Simulation summary

RbK3Te4 (P-6m2) | r2SCAN | density 3.32 g/cm3 | energy relative to the most stable decomposition products 4 meV/atom | E_coh per atom 2.56 eV per atom
Ca3Ir2 (P4132) | r2SCAN | density 7.71 g/cm3 | E_coh per atom 4.19 eV per atom | density of states at the Fermi level 0.77 per eV per atom
tantalum oxide dichloride (P2/m) | r²SCAN+rVV10 | density 5.11 g/cm3 | energy relative to the most stable decomposition products 15 meV/atom | E_coh per atom 5.60 eV per atom
CsTl7(TeO3)4 (P1) | r²SCAN+rVV10 | density 7.49 g/cm3 | energy relative to the most stable decomposition products 9 meV/atom | E_coh per atom 3.65 eV per atom
Mn4Ni5As4 (P-43m) | r2SCAN | density 7.41 g/cm3 | energy relative to the most stable decomposition products 60 meV/atom | E_coh per atom 4.00 eV per atom | density of states at the Fermi level 0.52 per eV per atom
Sr2NiTeO6 (I4/m) | r2SCAN | density 6.15 g/cm3 | energy relative to the most stable decomposition products -35 meV/atom | E_coh per atom 4.89 eV per atom; vs experimental value: Sr2NiTeO6 (monoclinic distorted perovskite, C2/m): density = 6.15 g/cm³ (X-ray density, X-ray diffraction)
Ce2Rh2In (P4/mbm) | r2SCAN | density 9.25 g/cm3 | E_coh per atom 5.06 eV per atom | density of states at the Fermi level 1.33 per eV per atom
Ba3Ir7Zn4In4 (Cmmm) | r2SCAN | density 11.22 g/cm3 | E_coh per atom 4.23 eV per atom | density of states at the Fermi level 0.51 per eV per atom
CsFeSbI7 (R3m) | PBE | density 4.03 g/cm3 | energy relative to the most stable decomposition products 16 meV/atom | E_coh per atom 2.30 eV per atom
LiPdH (P4/mmm) | r2SCAN | density 6.35 g/cm3 | energy relative to the most stable decomposition products -6 meV/atom | E_coh per atom 3.09 eV per atom | density of states at the Fermi level 0.17 per eV per atom
TlICl (C2/c) | r²SCAN+rVV10 | density 5.53 g/cm3 | energy relative to the most stable decomposition products 66 meV/atom | E_coh per atom 2.45 eV per atom
K2Sn2S5 (C2/c) | r²SCAN+rVV10 | density 3.36 g/cm3 | E_coh per atom 3.62 eV per atom; vs experimental value: density = 3.35 g/cm³ (monoclinic, X-ray)
HgAuSF (P2_1/c) | r²SCAN+D4 | density 9.05 g/cm3
YCuO3 (Pnma) | r2SCAN | density 5.92 g/cm3 | energy relative to the most stable decomposition products 31 meV/atom | E_coh per atom 5.58 eV per atom
Li2BaPt (Pmmn) | r2SCAN | density 6.17 g/cm3 | energy relative to the most stable decomposition products 17 meV/atom | E_coh per atom 3.20 eV per atom | density of states at the Fermi level 0.27 per eV per atom
ordered CrSeI0.5Br0.5 (Ama2) | r²SCAN+rVV10 | density 5.28 g/cm3 | energy relative to the most stable decomposition products 34 meV/atom | E_coh per atom 3.46 eV per atom